DFT results

crystal	symmetry	functional	distance to the convex hull [meV per atom]	crystal binding energy relative to isolated atoms [eV per atom]	ρ_calc [g/cm^3]
Rb2Se4SrZr	P2/m, #10	r²SCAN+rVV10	37	4.30	4.52